Simulation summary

When Ba₃In₂Si₄ [No. 12] is calculated with r2SCAN meta-GGA, the spectral reflectance R(λ) at 450 nm is 50 %, the spectral reflectance R(λ) at 550 nm is 45 %, the spectral reflectance R(λ) at 633 nm is 46 % and the spectral reflectance R(λ) at 650 nm is 46 %.
When TaS2IBr [P-1] is calculated with r2SCAN+D3(BJ) (remark: without LO-TO splitting), the ω_max(Γ) is 585 cm-1.
We ran r2SCAN meta-GGA on Y2SiO5 [P21/c] (at 600 K) and found that its lattice thermal conductivity along the a axis is 1.6 W/(m K), its κL along b is 1.9 W/(m K) and its lattice thermal conductivity along [001] is 1.9 W/(m K).
When Cu₂P₇ [No. 12] is calculated with r2SCAN+SOC (remark: The undoped crystal's own electrons and holes change the coefficient by 10 μV/K or more up to 10¹⁸ per cm³ at 900 K, and the second set's often at heavier doping and lower temperature too. Those values hang on the gap, and on giving electrons and holes the same relaxation time. r2SCAN usually makes a gap too narrow), the thermopower S (undoped, best-conducting direction, 900 K) is 105 μV K⁻¹, the intrinsic S at T = 900 K along the principal axis with the second-largest σ is -83 μV K⁻¹, the intrinsic thermopower along the third most conductive direction at 600 K is 238 μV K⁻¹ and the intrinsic thermopower along the third most conductive direction at 900 K is 135 μV K⁻¹.
We ran r2SCAN meta-GGA on Y₃Ag₄SnS₈ [No. 166] and found that its ħω_p (intraband, unscreened) is 2.22 eV, its smallest principal Drude plasma energy ħω_p is 1.56 eV, its lowest volume plasmon energy Ep is 0.80 eV, its interband absorption edge is 1.02 eV, its spectral width of the transmission window above the plasmon is 0.22 eV and its solar absorptance αs (opaque) is 75 %.
We ran DFT (PBEsol) on Sr₂CdSeO₆ [No. 225] and found that its compression modulus is 137 GPa.
We ran HSE12+SOC on CsBe2I5 [C2] and found that its compression modulus is 8 GPa.
When Rb₂BiPuSe₄ [No. 10] is calculated with r2SCAN+rVV10, the EFG tensor eigenvalue Vzz for Bi is -5.66 ×10²¹ V/m², the EFG asymmetry parameter η at the Bi site is 0.89, the magnitude of the Bi quadrupole coupling constant is 57.8 MHz and the maximum bismuth nuclear quadrupole resonance (NQR) frequency is 8.98 MHz.
When Y2Sc3Ru4 [I4/mmm] is calculated with r2SCAN meta-GGA, the compression modulus is 97 GPa.
We ran HSE06+SOC on the Ga₀.₃₇₅In₀.₆₂₅Sb–InSb heterointerface (substrate: InAs₀.₁₈₇₅Sb₀.₈₁₂₅(001)) (remark: a layer has next to no gap) and found that its electron barrier from the first layer into the second layer is 0.098 eV, its hole barrier from the first layer into the second layer is -0.007 eV, its calculated energy gap of the first layer is 0.011 eV and its calculated energy gap of the second layer is 0.102 eV.
When a magnesium dopant on an erbium site (Mg_{Er}) in ErMoO₄Cl [No. 12] is calculated with r2SCAN with HSE06 band edges (remark: 4f levels left out), the donor level (+/0) above Ev is 0.29 eV, the donor level (+/0) below Ec is 3.47 eV, the acceptor level (0/-) above Ev is 1.08 eV and the acceptor level (0/-) below Ec is 2.68 eV.
When Ba₂GeN₂ [No. 64] is calculated with r2SCAN meta-GGA, the vibrational free energy F_vib at T = 50 K is 38 meV atom⁻¹, the vibrational free energy F_vib at T = 100 K is 33 meV atom⁻¹, the vibrational free energy F_vib at T = 200 K is 13 meV atom⁻¹, the vibrational free energy F_vib at T = 298 K is -18 meV atom⁻¹, the vibrational free energy F_vib at T = 600 K is -152 meV atom⁻¹ and the vibrational free energy F_vib at T = 1000 K is -388 meV atom⁻¹.
When YSc4Se5 [Immm] is calculated with r2SCAN meta-GGA, the ρλ along the worst axis is 11.9 ×10⁻¹⁶ Ω m².
We ran HSE06 hybrid DFT on AsS₅F [No. 1] and found that its electronic part of the relative permittivity (εel) is 4.94, its refractive index is 2.22, its birefringence Δn is 0.489, its optical reflectivity at photon energies below Eg is 0.144 and its electronic polarizability αe is 21.6 Å³ per formula unit.
We ran AM05 on BeAg₂PbSe₄ [No. 82] and found that its mean atomic volume is 24.8 Å³/atom.
When SrS₂(112) [No. 140] (a half layer of Sr₂S₂ termination above S, from the bulk band edges) is calculated with HSE06 hybrid DFT, the surface ionization potential is 4.21 eV.
We ran PBEsol+DMFT on ZnV2O4 [I41/amd] (remark: not the ground state) and found that its maximum dynamically screened moment of a d shell in the paramagnetic state is 1.896 Bohr magnetons and its largest instantaneous d-shell magnetic moment is 2.132 Bohr magnetons.
When Fe₂CrGe [No. 139] is calculated with r2SCAN meta-GGA, the magnetisation μ0M is 0.42 T and the spin polarization at EF is -82 %.
When Ag₂TeSeS₂(111̄) [No. 9] (Ag₀.₅Se (out of AgSe) termination above Ag, from the bulk band edges) is calculated with r2SCAN+rVV10, the surface electron affinity (EA) is 4.27 eV.
When IrBi₂ [No. 14] is calculated with r2SCAN+rVV10, the solar absorptance αs (opaque) is 45 %, the visible light transmission (VLT) through a 10 nm film is 16 %, the width of the hyperbolic frequency range is 0.00 eV and the absorptive part ε2 of the interband dielectric function averaged from 800 to 2500 nm is 28.
We ran r2SCAN meta-GGA on Ba3CrO6 [Cmc21] (remark: signs depend on the cell's orientation) and found that its ionic Pockels tensor component r33^ion is 3.10 pm/V, its ionic Pockels tensor component r51^ion is -1.97 pm/V, its ionic Pockels tensor component r13^ion is -1.13 pm/V, its ionic Pockels tensor component r42^ion is -2.82 pm/V and its ionic Pockels tensor component r23^ion is 1.23 pm/V.
When C₈H₇ClO₂S [No. 14] is calculated with r2SCAN+rVV10, the average net Bader charge per C atom is 0.18 e, the average net Bader charge per H atom is 0.17 e, the average net Bader charge per O atom is -1.24 e, the average net Bader charge per S atom is 0.13 e and the average net Bader charge per Cl atom is -0.25 e.
We ran r2SCAN meta-GGA on SrMgAl [No. 62] and found that its nearest-neighbour Mg–Al distance is 2.91 Å and its nearest-neighbour Sr–Al distance is 3.45 Å.
When Sr₂NiO₃F [No. 107] is calculated with r2SCAN+U, the solar absorptance αs (opaque) is 80 %, the visible light transmission (VLT) through a 10 nm film is 83 %, the width of the hyperbolic frequency range is 0.06 eV and the absorptive part ε2 of the interband dielectric function averaged from 800 to 2500 nm is 7.1.
When the PtCoO₂ (0001)/Ca₃VN₃ (010) interface, fit 2 is calculated with r2SCAN+rVV10, the closest atomic contact across the interface is 2.20 Å and the interface dipole potential is 5.43 eV.
When SrPdGa [No. 62] is calculated with r2SCAN meta-GGA, the imaginary part of the interband dielectric function at 3 eV is 7.1 and the imaginary part of the interband dielectric function at 5 eV is 3.9.
When the CdSnP₂ (101)/MoSe₂ (0001) interface is calculated with r2SCAN+rVV10, the work of interfacial separation is 0.399 J/m², the closest atomic contact across the interface is 2.90 Å and the interface dipole potential is 0.153 eV.
We ran r2SCAN+rVV10 on Cd(CH₄N₂S)₂(SCN)₂ [No. 2] and found that its vibrational free energy F_vib at T = 50 K is 174 meV atom⁻¹, its vibrational free energy F_vib at T = 100 K is 172 meV atom⁻¹, its vibrational free energy F_vib at T = 200 K is 162 meV atom⁻¹, its vibrational free energy F_vib at T = 298 K is 147 meV atom⁻¹, its vibrational free energy F_vib at T = 600 K is 76 meV atom⁻¹ and its vibrational free energy F_vib at T = 1000 K is -61 meV atom⁻¹.
We ran r2SCAN meta-GGA on La7Nb3W4O30 [P-1] and found that its hole eff. mass (6° from a) is 2.1 mₑ, its effective mass of holes at 7° to the b-axis is 9.3 mₑ and its mh* (2° from c*) is 31 mₑ.
We ran r2SCAN meta-GGA on VSbO₅(111̄) [No. 15] (a half layer of Sb termination above O) and found that its change in distance of the outermost Sb atoms from the slab midplane on relaxation is -0.02 Å.
We ran r2SCAN meta-GGA on BaSn(OH)₆ [No. 14] and found that its energy above the hull (EAH) is 0.0 meV atom⁻¹, its cohesive energy is 4.18 eV/atom, its calculated density is 4.10 g/cm³ and its formation energy E_f calculated with spin–orbit coupling (SOC) is -1.580 eV/atom.
We ran r2SCAN meta-GGA on CaZn₂Al₆ [No. 123] and found that its magnitude of the Zn quadrupole coupling constant is 11.0 MHz and its maximum zinc nuclear quadrupole resonance (NQR) frequency is 3.30 MHz.